NbNi2Te3 (space group No. 11) | r2SCAN+rVV10, with independent particles | extinction coefficient k of the film at 365 nm: 2.08 | thin-film refractive index (n) at λ = 365 nm: 2.42
MgAuIn (space group No. 216), at the lattice parameters of MgPtIn | LAK | density of states within about 0.2 eV of the Fermi energy: 0.369 states/eV per atom | average v_F: 11.40 10⁵ m/s
Ba4VN4 (space group No. 2), Vac_N^{×}, N-rich conditions | r2SCAN | energy of formation: 2.53 eV
CsErGeTe3 (space group No. 11) | r2SCAN+rVV10 shifted to the HSE06 gap | refractive index at 589 nm at 22° to the c axis: 2.84 | refractive index at 589 nm for light polarized along b: 3.46 | refractive index at 589 nm in a direction 46° from the a axis: 3.16